Calculated properties

Ca2MnRh2 (space group C2/c) | r²SCAN | volume of the unit cell: 417.2 Å³ | number of formula units Z: 4
Pb2MoWO8 (space group I-4) | PET-OMat-S (machine-learned potential) | volume of the unit cell (24 atoms): 375.4 Å³
germanium(IV) oxide (space group #141) | LDA | volume of the unit cell: 121.5 Å³ | number of formula units Z: 4
Sc2TiGa (space group #123) | HSE06 | volume of the unit cell: 79.34 Å³ | number of formula units Z: 1
InGaAl2O6 (space group #146) | SevenNet-l3i5 (machine-learned potential) | volume of the unit cell (hexagonal axes): 300.3 Å³ | number of formula units Z: 3
GaAlN2 (space group R3m) | LAK | volume of the unit cell (hexagonal axes): 133.7 Å³ | number of formula units Z: 3 | volume per atom: 11.14 Å³
Y2Ni6B (space group #225) | PBEsol | volume of the unit cell (Z = 4): 460.8 Å³ | volume per atom: 12.80 Å³
tricesium arsenide (space group #185) | BLYP | volume of the unit cell: 1349 Å³ | number of formula units Z: 6
barium hexagallate (space group #186) | r²SCAN | volume of the unit cell: 672.0 Å³ | number of atoms in the cell: 64 | volume per atom: 10.50 Å³
Ga3Al2P4Sb (space group #8) | r²SCAN | volume of the unit cell: 438.2 Å³ | number of atoms in the cell: 20
YAl2InN4 (space group #25) | PBE | volume of the unit cell: 90.10 Å³ | number of formula units Z: 1 | volume per atom: 11.26 Å³
TaRuCo2 (space group #123) | PBE | volume of the unit cell: 52.00 Å³ | number of formula units Z: 1
Nb3VO8F4 (space group Pmm2) | r²SCAN | volume of the unit cell: 234.3 Å³ | number of atoms in the cell: 16
Bi7Al8Mo(BO3)16 (space group #5) | r²SCAN | volume of the unit cell: 2158 Å³ | number of formula units Z: 2 | volume per atom: 13.49 Å³
Ba6(Te2O6)(TeO3)2Cl4 (space group #12) | r²SCAN | volume of the unit cell: 1119 Å³ | number of atoms in the cell: 52 | volume per atom: 21.52 Å³
InGaAs2O8 (space group #5) | r²SCAN (remark: doubtful: two programs disagree under PBEsol) | volume of the unit cell: 367.6 Å³ | number of formula units Z: 2 | volume per atom: 15.32 Å³
Fe4RhAl5 (space group #47) | r²SCAN | volume of the unit cell: 126.4 Å³ | number of formula units Z: 1
Sc4CoGa (space group #15) | r²SCAN | volume of the unit cell: 493.9 Å³ | number of atoms in the cell: 24 | volume per atom: 20.58 Å³
Zn9Se8Cl2 (space group #6) | r2SCAN+rVV10 | volume of the unit cell (Z = 1): 437.8 Å³
anatase (titanium(IV) oxide) | PBEsol | volume of the unit cell: 135.7 Å³ | number of atoms in the cell: 12
NiPt6In (space group #123) | PET-OMat-S (machine-learned potential) | volume of the unit cell (8 atoms): 124.5 Å³
MnGaSe2Cl (space group #10) | MS2 (remark: not the ground state) | volume of the unit cell: 115.9 Å³ | number of atoms in the cell: 5 | volume per atom: 23.19 Å³
TlHgInBrCl5 (space group #1) | PBEsol | volume of the unit cell (9 atoms): 274.5 Å³ | volume per atom: 30.50 Å³
delafossite ScCuO2 (space group R-3m) | PBEsol | volume of the unit cell (hexagonal axes, 12 atoms): 151.3 Å³
scheelite zirconium orthogermanate | LAK | volume of the unit cell (24 atoms): 260.1 Å³
InSbTe3 (space group #160) | r2SCAN+rVV10 | volume of the unit cell (hexagonal axes, 15 atoms): 481.8 Å³
ScNiP (space group #62) | PET-OMat-S (machine-learned potential) | volume of the unit cell: 168.2 Å³ | number of atoms in the cell: 12
NbW3Co4Ge4 (space group #6) | r²SCAN | volume of the unit cell (Z = 1): 160.0 Å³
Ti4MoCu3 (space group #99) | r²SCAN | volume of the unit cell (Z = 1): 116.6 Å³
columbium carbide (space group #187) | r²SCAN | volume of the unit cell (2 atoms): 23.18 Å³
ScGe2SbS5 (space group #156) | LDA | volume of the unit cell (Z = 1): 180.4 Å³ | volume per atom: 20.04 Å³
C42Bi2O3 (space group #143) | r2SCAN+rVV10 | volume of the unit cell: 513.2 Å³ | number of atoms in the cell: 47